Formula  Symmetry  Functional  Bulk modulus [GPa]
ZrAlSe  P4/nmm  HSE06 hybrid DFT  109
CoPt₃  Cmmm  PET-OMat-S (machine-learned potential)  217
MnFe₁₁Co₄Pd₂Ni₂  I4mm  PET-OMat-S (machine-learned potential)  158
Ba₂AuO₄  I4/mmm  DFT (PBEsol)  110
SrRhAl₄  Pmma  r2SCAN+rVV10  69
ScIr₃Al₂  P4/mmm  r2SCAN meta-GGA  222
LaMg2Zn  F-43m  r2SCAN meta-GGA  46
TiSi₃O₈  C2/m  PET-OMAD-S (machine-learned potential)  267